Simulation summary

With PBE+U, we obtain for Ba2CrSeO6 [Fm-3m] (remark: another spin order may be lower) a magnetic moment of 3.77 μB per formula unit.
With r2SCAN+rVV10, we obtain for Tl2Sb4S [P-3m1] a total spin moment of 0.00 μB/formula unit.
With DFT-PBE, we obtain for Hg2CdO2(SO4) [P-1] a magnetic moment per formula unit of 0.00 μB.
Calculations on LiSrP [P6_3/mmc] with LAK yield a net moment of 0.00 μB/formula unit.
With DFT-PBEsol, we obtain for ErTaOs2 [P4/mmm] (remark: 4f moments left out) a net moment per formula unit of 0.00 μB.
Calculations on VRh4Zn2Ga [P4/mmm] with DFT-r2SCAN yield a net magnetic moment of 0.00 μB/formula unit.
With r2SCAN+rVV10, we obtain for As2Te2Se [R-3m] a magnetic moment of 0.00 μB per formula unit.
With optB88-vdW, we obtain for CrPS3 [C2/m] (remark: other calculations of this phase find no net moment) a magnetic moment per formula unit of 2.86 μB.
With r2SCAN+D4, we obtain for SbCl3 (butter of antimony) [P6_3/mmc] a magnetic moment of 0.00 μB per formula unit.
With DFT-r2SCAN, we obtain for Ag2GaBS4 [I-4] a total spin moment of 0.00 μB per formula unit.
Calculations on Ni5Cu4 [I4/mmm] with DFT-r2SCAN yield a magnetic moment of 2.58 μB/formula unit.
Calculations on AlP (aluminium phosphide) [Iba2] with DFT-r2SCAN yield a total spin moment of 0.00 μB per formula unit.
With DFT-r2SCAN, we obtain for Li3Pd4Be16Al [I-42m] a net magnetic moment of 0.00 μB per formula unit.
With DFT-r2SCAN, we obtain for HfNi4As2 [P42/mnm] a magnetic moment per formula unit of 0.00 μB.
With DFT-r2SCAN, we obtain for GaV2O6 [P2_1/c] a total spin moment per formula unit of 1.00 μB.
With r2SCAN+U, we obtain for MgFeO2 [P-1] a net magnetic moment of 2.0 μB per formula unit.